Simulation summary

formula & symmetry & functional & result \\
\hline
CsAuO2 & Cmcm & r2SCAN & shortest Au–O bond length 2.01 Å; shortest Cs–O bond length 2.98 Å \\
orthorhombic ScSi$_3$ & Cmcm, #63 & r2SCAN & Si–Si nearest-neighbor distance 2.35 Å; shortest Sc–Si bond length 2.76 Å \\
LaRhGeO & P4/nmm & r2SCAN & shortest La–O bond length 2.38 Å; shortest Rh–Ge bond length 2.43 Å \\
Fe$_{3}$UB$_{2}$ & No. 191 & r2SCAN & shortest Fe–B bond length 2.08 Å; shortest U–B bond length 2.90 Å \\
rhombohedral Sc$_4$Co$_2$Ag & R-3m, #166 & r2SCAN & shortest Sc–Co bond length 2.63 Å; shortest Sc–Ag bond length 2.85 Å \\
rhombohedral CuInSeS & R3m, #160 & r2SCAN & shortest Cu–S bond length 2.33 Å; shortest Cu–Se bond length 2.40 Å; shortest In–Se bond length 2.53 Å \\
Sc4ZnIn3 & P4/mmm & r2SCAN & shortest Sc–Zn bond length 2.87 Å; shortest Sc–In bond length 3.08 Å \\
tetragonal SrCo$_2$Ga$_2$B & P4/mmm, #123 & r2SCAN & shortest Co–B bond length 1.98 Å; shortest Co–Ga bond length 2.44 Å; shortest Sr–B bond length 2.90 Å \\
monoclinic CaLa$_3$Y$_2$Te$_6$ & C2/m, #12 & r2SCAN+rVV10 & shortest Y–Te bond length 3.06 Å; shortest Ca–Te bond length 3.10 Å; shortest La–Te bond length 3.21 Å \\
Ba4PtAg & P4/mmm & r2SCAN & shortest Ba–Pt bond length 3.34 Å; shortest Ba–Ag bond length 3.47 Å \\
Cs2TlCu2Cl7 & I4/mmm & r2SCAN+rVV10 & shortest Cu–Cl bond length 2.35 Å; shortest Tl–Cl bond length 3.35 Å; shortest Cs–Cl bond length 3.43 Å \\
monoclinic Sr$_2$NpTiO$_6$ & C2/m, #12 & r2SCAN+U & shortest Ti–O bond length 1.98 Å; shortest Np–O bond length 2.22 Å; shortest Sr–O bond length 2.51 Å \\
CsGaI4 & I-4 & r2SCAN+rVV10 & shortest Ga–I bond length 2.56 Å; shortest Cs–I bond length 4.01 Å \\
orthorhombic RaHgF$_5$ & Immm, #71 & r2SCAN & shortest Hg–F bond length 2.05 Å; shortest Ra–F bond length 2.63 Å \\
CePuH2Br4 & P-6m2 & r2SCAN+rVV10 & shortest Ce–H bond length 2.30 Å; shortest Pu–H bond length 2.30 Å; shortest Pu–Br bond length 3.00 Å; shortest Ce–Br bond length 3.02 Å \\
Ti5ZnSn3 & P63/mcm & r2SCAN & shortest Ti–Zn bond length 2.61 Å; shortest Ti–Sn bond length 2.79 Å; Ti–Ti nearest-neighbor distance 2.79 Å \\
FePd4Zn3 & P4/mmm & r2SCAN & shortest Pd–Zn bond length 2.64 Å; shortest Fe–Pd bond length 2.66 Å \\
Ba2Mg4GaSi3 & P-4m2 & r2SCAN & shortest Mg–Si bond length 2.70 Å; shortest Mg–Ga bond length 2.76 Å; shortest Ba–Si bond length 3.54 Å \\
CuLi$_{4}$TeO$_{6}$ & No. 5 & r2SCAN+U & shortest Te–O bond length 1.91 Å; shortest Cu–O bond length 1.99 Å; shortest Li–O bond length 2.03 Å \\
CaCo4O8 & C2/m & r2SCAN+U & shortest Co–O bond length 1.77 Å; shortest Ca–O bond length 2.53 Å \\
tetragonal La$_2$Ni$_4$Si$_3$P & P4mm, #99 & r2SCAN & shortest Ni–Si bond length 2.30 Å; shortest Ni–P bond length 2.31 Å; shortest La–Ni bond length 3.10 Å; shortest La–Si bond length 3.14 Å \\
monoclinic Tl$_2$Hg$_2$PtBr$_8$ & C2/m, #12 & r2SCAN+rVV10 & shortest Pt–Br bond length 2.44 Å; shortest Hg–Br bond length 2.47 Å; shortest Tl–Br bond length 3.36 Å \\
tetragonal Sc$_4$Zn & I4/mmm, #139 & r2SCAN & shortest Sc–Zn bond length 2.89 Å; Sc–Sc nearest-neighbor distance 3.28 Å \\
trigonal Rb$_3$YPu$_2$O$_9$ & P3m1, #156 & r2SCAN & shortest Pu–O bond length 1.99 Å; shortest Y–O bond length 2.22 Å; shortest Rb–O bond length 3.03 Å \\